First-principles data

tetragonal barium titanate, $\mathrm{Ta_{Ba}}$, at the allowed chemical potentials that minimize its formation energy / r2SCAN with HSE06 band edges (remark: further charges may be stable; By its imaginary polar vibration the perfect crystal would distort at 0 K, and these numbers are for the undistorted form) / formation energy in the +3 charge state with the Fermi level at the valence band maximum -6.39 eV
Ca$_{5}$SeS$_{4}$ [C2/m], $\mathrm{Se_{S}}$, Wyckoff position 4i (0.4, 0, 0.1), at the chemical potential limit that most favours the defect / r2SCAN with HSE06 band edges / formation energy in the 0 charge state with the Fermi level at the valence band maximum 0.06 eV
Zn3BeS4 [I-42m], Er on Zn's site, site 2a at 0 0 0, in the growth that favours it most / r2SCAN with HSE06 band edges / formation energy in the +1 charge state with the Fermi level at the valence band maximum -0.56 eV / formation energy in the 0 charge state with the Fermi level at the valence band maximum 2.79 eV / formation energy in the -1 charge state with the Fermi level at the valence band maximum 6.31 eV / formation energy in the -2 charge state with the Fermi level at the valence band maximum 10.70 eV / formation energy in the -3 charge state with the Fermi level at the valence band maximum 14.64 eV
SrMg$_{2}$N$_{2}$ [P$\bar{3}$m1], $\mathrm{Mg_{i}}$, at the allowed chemical potentials that minimize its formation energy / r2SCAN with HSE06 band edges (remark: further charges may be stable) / formation energy in the +2 charge state with the Fermi level at the valence band maximum -0.76 eV / formation energy in the +1 charge state with the Fermi level at the valence band maximum 2.10 eV / formation energy in the 0 charge state with the Fermi level at the valence band maximum 5.00 eV
2H-tungsten disulfide, $\mathrm{H_{i}}$, at the allowed chemical potentials that minimize its formation energy / r2SCAN+rVV10 with HSE06 band edges / formation energy in the +1 charge state with the Fermi level at the valence band maximum 1.55 eV / formation energy in the 0 charge state with the Fermi level at the valence band maximum 2.56 eV / formation energy in the -1 charge state with the Fermi level at the valence band maximum 4.28 eV
Ag3PSe4 [Pmn21], Sr on Ag's site, site 2a at 0 0.16 0, in the growth that favours it most / r2SCAN with HSE06 band edges / formation energy in the +1 charge state with the Fermi level at the valence band maximum 0.61 eV / formation energy in the 0 charge state with the Fermi level at the valence band maximum 1.95 eV / formation energy in the -1 charge state with the Fermi level at the valence band maximum 2.91 eV
AgGeSiP$_{3}$ [Cm], $\mathrm{Sr_{Ag}}$, at the allowed chemical potentials that minimize its formation energy / r2SCAN with HSE06 band edges (remark: further charges may be stable) / formation energy in the +1 charge state with the Fermi level at the valence band maximum 2.52 eV / formation energy in the -1 charge state with the Fermi level at the valence band maximum 2.71 eV
Ca$_{3}$In$_{2}$Si$_{3}$O$_{12}$ garnet, $\mathrm{Dy_{Ca}}$, at the allowed chemical potentials that minimize its formation energy / r2SCAN with HSE06 band edges (remark: further charges may be stable) / formation energy in the +1 charge state with the Fermi level at the valence band maximum -3.42 eV / formation energy in the -1 charge state with the Fermi level at the valence band maximum 7.82 eV